Calculated properties

Within DFT-PBEsol, tetragonal CoIn$_{5}$(100) surface in I4/mcm (10.4 Å thick film) is found to have a calculated band gap of 0.00 eV. Within r2SCAN+rVV10, trigonal RhSeF in P3m1 is found to have a rms displacement along one axis at 298 K (Rh) of 0.084 Å, a rms displacement along one axis at 298 K (Se) of 0.087 Å and a rms displacement along one axis at 298 K (F) of 0.113 Å. Within r2SCAN+rVV10 with HSE06 band edges, monolayer WS2 on Pb(100) (remark: this method failed a lab check: a barrier's change between two contacts, against spectra) is found to have an electron barrier of 0.465 eV and a hole barrier of 1.60 eV. BaSnO3 in R-3 (at 10 GPa) was studied in hybrid DFT (HSE06), where its electron effective mass equals 0.37 electron masses. As measured, BaSnO3 (Pm-3m) has an electron mass of 0.4 m_e (film, 298 K, from thermopower versus carrier density, La-doped, thermopower modulation). Within r2SCAN+rVV10, Ba3Al2O6 in I4/mmm is found to have a magnetic moment of 0.00 μB per atom. fluorite-type AuAl$_{2}$ ([110] axis strained uniaxially by +2%) was studied in LDA (VWN), where its density of states within about 0.2 eV of the Fermi level equals 0.306 states/eV per atom and its mean Fermi velocity equals 10.71 10⁵ m/s. CsScGeS3 in P21/m, #11 (at a temperature of 600 K) was studied in r2SCAN+rVV10, where its frequency below which heat is carried (50%) equals 48 cm-1 and its frequency below which heat is carried (90%) equals 189 cm-1. Within r2SCAN with HSE06 band edges, Pr on In's site in Mg2InPN4 in Pmn21 (in equilibrium with the phases into which the crystal would decompose) is found to have a formation energy with Fermi level at valence band top (charge +1) of 0.38 eV and a formation energy with Fermi level at valence band top (charge 0) of 0.48 eV.